First-principles data

VPtSi (space group Pnma) by DFT (r2SCAN) => D_calc 10.53 g/cc, formation energy with respect to competing phases -95 meV atom⁻¹, cohesive energy 5.79 eV/atom
TiZnAl2 (space group P4/mmm) by DFT (r2SCAN) => D_calc 4.62 g/cc, formation energy with respect to competing phases -13 meV atom⁻¹, cohesive energy 3.76 eV/atom, N(EF) 0.30 per eV per atom
Ba8LaCo (space group P-3m1) by DFT (r2SCAN) => D_calc 3.81 g/cc, cohesive energy 2.47 eV/atom, N(EF) 0.81 per eV per atom
V6IrSi (space group Pm-3) by DFT (r2SCAN) => D_calc 8.31 g/cc, formation energy with respect to competing phases 19 meV atom⁻¹, cohesive energy 5.49 eV/atom, N(EF) 1.04 per eV per atom
Li2HfI6 (space group P-31m) by r2SCAN+rVV10 => D_calc 5.34 g/cc, formation energy with respect to competing phases 63 meV atom⁻¹, cohesive energy 3.21 eV/atom
FeRhSi (space group Pnma) by DFT (r2SCAN) => D_calc 8.04 g/cc, cohesive energy 5.42 eV/atom, N(EF) 0.47 per eV per atom
CsCdAlSe3 (space group C2) by DFT (r2SCAN) => D_calc 3.93 g/cc, formation energy with respect to competing phases 46 meV atom⁻¹
Tl4TiTe4 (space group P21/c) by r2SCAN+rVV10 => D_calc 7.22 g/cc, formation energy with respect to competing phases 11 meV atom⁻¹, cohesive energy 3.20 eV/atom
InTeBr (space group P3m1) by r2SCAN+rVV10 => D_calc 4.83 g/cc, cohesive energy 2.86 eV/atom
HfGe (space group Cmcm) by DFT (r2SCAN) => D_calc 11.50 g/cc, formation energy with respect to competing phases 22 meV atom⁻¹, N(EF) 0.31 per eV per atom
MnCrO3 (space group Im-3) by DFT (r2SCAN) => D_calc 5.28 g/cc, cohesive energy 5.22 eV/atom, N(EF) 0.41 per eV per atom
MnAg2Au2 (space group C2/m) by DFT (PBE) => D_calc 12.81 g/cc, formation energy with respect to competing phases 43 meV atom⁻¹, cohesive energy 3.03 eV/atom, N(EF) 0.34 per eV per atom
Li3EuAg2 (space group P6/mmm) by DFT (r2SCAN) => D_calc 5.13 g/cc, formation energy with respect to competing phases 6 meV atom⁻¹, cohesive energy 2.28 eV/atom, N(EF) 0.51 per eV per atom
beta-Li3Sb by DFT (r2SCAN) => D_calc 3.38 g/cc, formation energy with respect to competing phases 10 meV atom⁻¹, cohesive energy 2.55 eV/atom; vs experiment: density 3.34 g/cm³ (β, X-ray density)
CsKNb2O6 (space group I4mm), no spin by DFT (r2SCAN) => D_calc 4.47 g/cc, cohesive energy 5.81 eV/atom
CsCl-type MgPd by DFT (PBE) => D_calc 6.70 g/cc, formation energy with respect to competing phases -130 meV atom⁻¹, cohesive energy 3.33 eV/atom, N(EF) 0.43 per eV per atom
ThSnSe (space group P4/nmm) by DFT (r2SCAN) => D_calc 8.92 g/cc, formation energy with respect to competing phases -95 meV atom⁻¹, cohesive energy 5.31 eV/atom, N(EF) 0.22 per eV per atom
Ca2OsSiI (space group R3m) by DFT (r2SCAN) => D_calc 5.48 g/cc, formation energy with respect to competing phases 37 meV atom⁻¹, cohesive energy 4.50 eV/atom, N(EF) 0.68 per eV per atom
LuMg3Pt3Sn2 (space group Amm2) by DFT (PBE) => D_calc 9.84 g/cc, formation energy with respect to competing phases 55 meV atom⁻¹, cohesive energy 4.26 eV/atom, N(EF) 0.47 per eV per atom
Ba2SiO3(CO3) (space group P21) by DFT (r2SCAN) => D_calc 4.37 g/cc, formation energy with respect to competing phases 27 meV atom⁻¹, cohesive energy 6.16 eV/atom
Fe2Ge2Se7 (space group C2) by DFT (r2SCAN) => D_calc 4.65 g/cc, cohesive energy 3.44 eV/atom
ScMn6Si6 (space group P6/mmm) by DFT (r2SCAN) => D_calc 5.35 g/cc, formation energy with respect to competing phases 2 meV atom⁻¹, cohesive energy 4.38 eV/atom, N(EF) 0.21 per eV per atom
Li4Bi2Te (space group I4/mmm) by optB86b-vdW => D_calc 5.71 g/cc, formation energy with respect to competing phases 54 meV atom⁻¹, N(EF) 0.20 per eV per atom
PbPdF4 (space group I4/mcm) by DFT (r2SCAN) => D_calc 6.90 g/cc, formation energy with respect to competing phases -4 meV atom⁻¹, cohesive energy 3.73 eV/atom; vs experiment: density 6.92 g/cm³ (KBrF4 type, X-ray)